formula; space group; theory; root-mean-square Fermi velocity [×10⁶ m/s]; density of states at the Fermi level for both spins [per eV per atom]; λep; λtr; λtr-weighted median phonon energy [meV]; energy below which phonons contribute half of the electrical resistivity at 77 K [meV]
La6Mg23P; Fm-3m; r²SCAN; 0.22; 0.94; 0.50; 0.48; 12; 9.8